With r2SCAN+rVV10 with HSE06 band edges, we obtain for an oxygen-on-fluorine antisite in vanadyl trifluoride in P2_1/c (site 4e at 0.15 0.64 0.05) a zero-phonon energy for hole capture at a centre of charge -1 of 3.15 eV, a Franck–Condon shift for hole capture at charge -1 of 1.00 eV, an average phonon energy ⟨ħω⟩ for hole trapping at a defect of charge -1 of 59 meV, a lower bound to the Huang-Rhys S factor for hole capture at a centre in charge state -1 of 17.0, a classical activation energy for non-radiative capture of a hole by the defect with charge -1 of 1.16 eV and a peak emission energy Eem for hole capture at charge -1 (if radiative) of 2.15 eV.
Calculations on Cu on Zn's site in 4H-ZnS in P63mc (site 2b at 1/3 2/3 0.25) with HSE yield a zero-phonon energy for electron capture at a centre of charge 0 of 2.37 eV, a reorganization energy for electron capture by the q = 0 defect of 0.27 eV, an avg. phonon energy (e⁻ capture at q = 0) of 32 meV, a lower limit of the Huang-Rhys parameter for electron capture at q = 0 of 8.3, a classical barrier height Eb for radiationless electron capture at defect charge 0 of 4.13 eV and a luminescence peak if a centre of charge 0 captures an electron radiatively of 2.10 eV.
Calculations on Nb on W's site in Sr2MgWO6 in I4/m with r2SCAN with HSE06 band edges yield a zero-phonon energy for electron capture at a centre of charge 0 of 3.42 eV, a reorganization energy for electron capture by the q = 0 defect of 1.12 eV, an avg. phonon energy (e⁻ capture at q = 0) of 51 meV, a lower limit of the Huang-Rhys parameter for electron capture at q = 0 of 21.9, a classical barrier height Eb for radiationless electron capture at defect charge 0 of 1.18 eV and a luminescence peak if a centre of charge 0 captures an electron radiatively of 2.30 eV.
Calculations on a selenium-on-aluminum antisite in aluminium selenide in Cc (site 4a at 0 0.07 0) with r2SCAN with HSE06 band edges (remark: further charges may be stable) yield a zero-phonon energy for hole capture at a centre of charge -3 of 1.79 eV, a Franck–Condon shift for hole capture at charge -3 of 0.34 eV, an average phonon energy ⟨ħω⟩ for hole trapping at a defect of charge -3 of 29 meV, a lower bound to the Huang-Rhys S factor for hole capture at a centre in charge state -3 of 11.8, a classical activation energy for non-radiative capture of a hole by the defect with charge -3 of 1.54 eV and a peak emission energy Eem for hole capture at charge -3 (if radiative) of 1.45 eV.
Calculations on a fluorine-site vacancy in yttrium trifluoride in P6_3/m with r2SCAN with HSE06 band edges yield a zero-phonon energy for hole capture at a centre of charge 0 of 7.31 eV, a Franck–Condon shift for hole capture at charge 0 of 1.89 eV, an average phonon energy ⟨ħω⟩ for hole trapping at a defect of charge 0 of 40 meV, a lower bound to the Huang-Rhys S factor for hole capture at a centre in charge state 0 of 47.6, a classical activation energy for non-radiative capture of a hole by the defect with charge 0 of 3.89 eV and a peak emission energy Eem for hole capture at charge 0 (if radiative) of 5.42 eV.
With r2SCAN+rVV10 with HSE06 band edges, we obtain for a selenium-on-arsenic antisite in Ba2AsSe3Br in Pnma (remark: further charges may be stable) a zero-phonon energy for electron capture at a centre of charge 0 of 1.27 eV, a reorganization energy for electron capture by the q = 0 defect of 0.35 eV, an avg. phonon energy (e⁻ capture at q = 0) of 15 meV, a lower limit of the Huang-Rhys parameter for electron capture at q = 0 of 24.2, a classical barrier height Eb for radiationless electron capture at defect charge 0 of 0.59 eV and a luminescence peak if a centre of charge 0 captures an electron radiatively of 0.91 eV.
With r2SCAN with HSE06 band edges, we obtain for a native oxygen interstitial in CaAs2O6 in P-31m (remark: further charges may be stable) a zero-phonon energy for electron capture at a centre of charge +1 of 3.99 eV, a reorganization energy for electron capture by the q = +1 defect of 1.48 eV, an avg. phonon energy (e⁻ capture at q = +1) of 66 meV, a lower limit of the Huang-Rhys parameter for electron capture at q = +1 of 22.5, a classical barrier height Eb for radiationless electron capture at defect charge +1 of 1.06 eV and a luminescence peak if a centre of charge +1 captures an electron radiatively of 2.51 eV.
Calculations on an arsenic-site vacancy in BaGe2As2 in P4_2mc with r2SCAN+rVV10 with HSE06 band edges yield a zero-phonon energy for electron capture at a centre of charge 0 of 0.50 eV, a reorganization energy for electron capture by the q = 0 defect of 0.17 eV, an avg. phonon energy (e⁻ capture at q = 0) of 16 meV, a lower limit of the Huang-Rhys parameter for electron capture at q = 0 of 10.8, a classical barrier height Eb for radiationless electron capture at defect charge 0 of 0.16 eV and a luminescence peak if a centre of charge 0 captures an electron radiatively of 0.33 eV.
Calculations on a native oxygen interstitial in ordered Sr0.2Ca0.8O in C2/m with r2SCAN with HSE06 band edges yield a zero-phonon energy for hole capture at a centre of charge -2 of 3.05 eV, a Franck–Condon shift for hole capture at charge -2 of 1.24 eV, an average phonon energy ⟨ħω⟩ for hole trapping at a defect of charge -2 of 47 meV, a lower bound to the Huang-Rhys S factor for hole capture at a centre in charge state -2 of 26.4, a classical activation energy for non-radiative capture of a hole by the defect with charge -2 of 0.66 eV and a peak emission energy Eem for hole capture at charge -2 (if radiative) of 1.81 eV.
With r2SCAN+rVV10 with HSE06 band edges, we obtain for an iodine-site vacancy in SiS2-type beryllium diiodide a zero-phonon energy for hole capture at a centre of charge 0 of 2.41 eV, a Franck–Condon shift for hole capture at charge 0 of 1.58 eV, an average phonon energy ⟨ħω⟩ for hole trapping at a defect of charge 0 of 40 meV, a lower bound to the Huang-Rhys S factor for hole capture at a centre in charge state 0 of 39.8, a classical activation energy for non-radiative capture of a hole by the defect with charge 0 of 0.11 eV and a peak emission energy Eem for hole capture at charge 0 (if radiative) of 0.84 eV.
With r2SCAN with HSE06 band edges, we obtain for a nitrogen dopant on an oxygen site in cubic BZO in Pm-3m a zero-phonon energy for electron capture at a centre of charge 0 of 2.81 eV.
With r2SCAN+rVV10 with HSE06 band edges, we obtain for a selenium-site vacancy in ordered Cd0.5Zn0.5Se in P-4m2 (remark: further charges may be stable) a zero-phonon energy for hole capture at a centre of charge +1 of 1.11 eV, a Franck–Condon shift for hole capture at charge +1 of 1.30 eV, an average phonon energy ⟨ħω⟩ for hole trapping at a defect of charge +1 of 9 meV, a lower bound to the Huang-Rhys S factor for hole capture at a centre in charge state +1 of 152.1 and a classical activation energy for non-radiative capture of a hole by the defect with charge +1 of 0.01 eV.